Calculated properties

- Ni2InTe in Pbcm: DFT (r2SCAN) EFG tensor eigenvalue Vzz for In 7.21 ×10²¹ V/m², electric field gradient asymmetry η at the indium nucleus 0.81, magnitude of CQ(In) 135 MHz, highest ν_NQR(In) 21.2 MHz, EFG tensor eigenvalue Vzz for Te 2.81 ×10²¹ V/m², electric field gradient asymmetry η at the tellurium nucleus 0.41
- La₄RuPd₂ in C2/m, No. 12: DFT (r2SCAN) EFG tensor eigenvalue Vzz for Ru 6.02 ×10²¹ V/m², electric field gradient asymmetry η at the ruthenium nucleus 0.12, magnitude of CQ(Ru) 66.9 MHz, highest ν_NQR(Ru) 20.0 MHz, EFG tensor eigenvalue Vzz for Pd -6.28 ×10²¹ V/m², electric field gradient asymmetry η at the palladium nucleus 0.90
- ZrPdAl in Pnma, No. 62: DFT (r2SCAN) EFG tensor eigenvalue Vzz for Zr -3.05 ×10²¹ V/m², electric field gradient asymmetry η at the zirconium nucleus 0.04, magnitude of CQ(Zr) 13.0 MHz, highest ν_NQR(Zr) 3.89 MHz, EFG tensor eigenvalue Vzz for Pd -5.42 ×10²¹ V/m², electric field gradient asymmetry η at the palladium nucleus 0.09
- LiSrSnN in I4mm, No. 107: DFT (r2SCAN) EFG tensor eigenvalue Vzz for Li -0.30 ×10²¹ V/m², electric field gradient asymmetry η at the lithium nucleus 0.00, magnitude of CQ(Li) 0.295 MHz, highest ν_NQR(Li) 0.147 MHz, EFG tensor eigenvalue Vzz for Sr 13.1 ×10²¹ V/m², electric field gradient asymmetry η at the strontium nucleus 0.00
- TaV4Sb4 in I4/m: DFT (r2SCAN) EFG tensor eigenvalue Vzz for Ta -12.2 ×10²¹ V/m², electric field gradient asymmetry η at the tantalum nucleus 0.50, magnitude of CQ(Ta) 938 MHz, highest ν_NQR(Ta) 196 MHz, EFG tensor eigenvalue Vzz for V 2.62 ×10²¹ V/m², electric field gradient asymmetry η at the vanadium nucleus 0.83
- RaCuAmS₃ in Cmcm, No. 63: DFT (r2SCAN) EFG tensor eigenvalue Vzz for Ra -7.07 ×10²¹ V/m², electric field gradient asymmetry η at the radium nucleus 0.88, EFG tensor eigenvalue Vzz for Cu -1.83 ×10²¹ V/m², electric field gradient asymmetry η at the copper nucleus 0.24, magnitude of CQ(Cu) 9.72 MHz, highest ν_NQR(Cu) 4.90 MHz